First-principles data

S2Sc2Te (space group Immm) by the study of doping limits (r2SCAN+rVV10, against HSE06's band edges) => n-type pinning energy below the CBM -0.24 eV, p-type doping limit relative to the valence band maximum 0.39 eV
baddeleyite-type NOTa by the study of doping limits (r2SCAN, against HSE06's band edges) => n-type pinning energy below the CBM -0.29 eV, p-type doping limit relative to the valence band maximum 2.07 eV
Cs2I6TlY (space group P2_1/c) by the study of doping limits (r2SCAN+rVV10, against HSE06's band edges) => n-type pinning energy below the CBM 1.31 eV
Ca2HoTaO6 (space group P21/c) by the study of doping limits (r2SCAN, against HSE06's band edges) => n-type pinning energy below the CBM 1.22 eV, p-type doping limit relative to the valence band maximum 2.03 eV